orthorhombic C3Ta2Ti (Immm, No. 71), (011) slab, terminated by a half-occupied layer of Ti over C
functional: r2SCAN
outward shift δz of outer Ti atoms with respect to mid-slab: -0.18 Å

tetragonal CdHg2MgS4 (I-42m, No. 121), (001) slab, terminated by a half-occupied layer of Hg over 2 S
functional: r2SCAN+rVV10
outward shift δz of outer Hg atoms with respect to mid-slab: -1.21 Å

orthorhombic perovskite F3MgNa, (001) slab, terminated by 2 F over F
functional: r2SCAN
outward shift δz of outer F atoms with respect to mid-slab: -0.18 Å

hexagonal BeO (P63/m, No. 176), (10-10) slab, terminated by BeO over Be
functional: r2SCAN
outward shift δz of outer O atoms with respect to mid-slab: -0.13 Å
outward shift δz of outer Be atoms with respect to mid-slab: -0.30 Å

tetragonal Al3CuNi2 (P4/mmm, No. 123), (100) slab, terminated by a half-occupied layer of Al over Ni2Cu
functional: r2SCAN
outward shift δz of outer Al atoms with respect to mid-slab: -0.08 Å

orthorhombic BaFO5SeV (Pbca, No. 61), (100) slab, terminated by O over V
functional: r2SCAN
outward shift δz of outer O atoms with respect to mid-slab: 0.03 Å

tetragonal As2OSSr5 (P4/mmm, No. 123), (110) slab, terminated by a half-occupied layer of Sr over Sr3As2OS
functional: r2SCAN+rVV10
outward shift δz of outer Sr atoms with respect to mid-slab: -0.18 Å

monoclinic AuRuTe4 (P2/m, No. 10), (001) slab, terminated by a half-occupied layer of Au over Te
functional: r2SCAN+rVV10
outward shift δz of outer Au atoms with respect to mid-slab: -0.50 Å

orthorhombic AuNb (Cmme, No. 67), (111) slab, terminated by Au over Nb
functional: r2SCAN
outward shift δz of outer Au atoms with respect to mid-slab: 0.02 Å

orthorhombic Ge2SeTe (Pmc21, No. 26), (110) slab, terminated by Ge2SeTe over Ge2SeTe
functional: r2SCAN+rVV10
outward shift δz of outer Se atoms with respect to mid-slab: -0.27 Å
outward shift δz of outer Te atoms with respect to mid-slab: -0.02 Å

tetragonal Cu2NiZn5 (I4/mmm, No. 139), (114) slab, terminated by Cu2NiZn5 over Cu2NiZn5
functional: r2SCAN
outward shift δz of outer Cu atoms with respect to mid-slab: -0.02 Å
outward shift δz of outer Zn atoms with respect to mid-slab: 0.14 Å
outward shift δz of outer Ni atoms with respect to mid-slab: -0.20 Å

tetragonal Au3CuSc2 (P4mm, No. 99), (100) slab, terminated by a half-occupied layer of ScAu2 over ScCuAu
functional: r2SCAN
outward shift δz of outer Sc atoms with respect to mid-slab: -0.14 Å

cubic CoNbRuZn (F-43m, No. 216), (110) slab, terminated by CoNbRuZn over CoNbRuZn
functional: r2SCAN
outward shift δz of outer Nb atoms with respect to mid-slab: -0.05 Å
outward shift δz of outer Co atoms with respect to mid-slab: -0.08 Å
outward shift δz of outer Ru atoms with respect to mid-slab: -0.02 Å
outward shift δz of outer Zn atoms with respect to mid-slab: 0.18 Å

monoclinic As5La6Te (C2/m, No. 12), (131) slab, terminated by As5La6Te over La
functional: r2SCAN+rVV10
outward shift δz of outer As atoms with respect to mid-slab: -0.03 Å
outward shift δz of outer Te atoms with respect to mid-slab: 0.27 Å

NiTa2O6 (P42/mnm), (001) surface, ending in half a plane of NiO2 over TaO2
functional: r2SCAN+U
outward shift δz of outer Ni atoms with respect to mid-slab: -0.22 Å
outward shift δz of outer O atoms with respect to mid-slab: -0.15 Å

tetragonal O5PV (P4/n, No. 85), (001) slab, terminated by O over 4 O
functional: r2SCAN+rVV10
outward shift δz of outer O atoms with respect to mid-slab: 0.03 Å